DFT results

We ran r2SCAN+rVV10 on As4 Cs6 W1 in #186 and found that its mean atoms-in-molecules (AIM) basin volume for Cs is 40.5 Å^3, its mean atoms-in-molecules (AIM) basin volume for W is 19.6 Å^3 and its mean atoms-in-molecules (AIM) basin volume for As is 43.0 Å^3.